[rSCAN] PtS (space group P42/mmc): volume of the conventional unit cell = 74.76 Å³, number of atoms in the cell = 4
[DFT-r2SCAN] SnHf15Ge16 (space group Cm): volume of the conventional unit cell = 1184 Å³, number of formula units Z = 2